DFT results

AlO6ScV2 in P1, No. 1 was studied in r2SCAN+U, where its Curie–Weiss temperature equals 59 K. Within r2SCAN+U, BaF4OV in Fdd2, No. 43 is found to have a Curie–Weiss temperature of 1.8 K.